{"formula": "InGaB2N4", "sg": "I-42m", "xc": "DFT-PBEsol", "cell volume [Å³]": 145.9, "number of formula units Z": 2}
{"formula": "Ta2NbSbO10", "sg": "Amm2, orthorhombic", "xc": "DFT-PBE", "cell volume [Å³]": 490.4, "number of atoms in the cell": 28}
{"formula": "Ra2LaOsO6", "sg": "Fm-3m, cubic", "xc": "DFT (r2SCAN)", "cell volume [Å³]": 652.0, "number of atoms in the cell": 40}
{"formula": "Pb8Cd2SeS5Te4", "sg": "Cm, monoclinic", "xc": "SevenNet-0 (machine-learned potential)", "cell volume [Å³]": 1174, "number of formula units Z": 2, "volume per atom [Å³]": 29.35}
{"formula": "Cs2GaTaSe3S2", "sg": "C2, monoclinic", "xc": "r2SCAN+rVV10", "cell volume [Å³]": 1113, "number of atoms in the cell": 36}
{"formula": "CsIr2PS", "sg": "I4mm, tetragonal", "xc": "DFT-PBE", "cell volume [Å³]": 224.9, "number of atoms in the cell": 10, "volume per atom [Å³]": 22.49}
{"formula": "α-tin", "sg": "Fd-3m, cubic", "xc": "DFT (r2SCAN)", "cell volume (8 atoms) [Å³]": 283.0}
{"formula": "ZrTiAs", "sg": "I4/mmm, tetragonal", "xc": "rMS-RPBEl", "cell volume [Å³]": 212.7, "number of formula units Z": 4}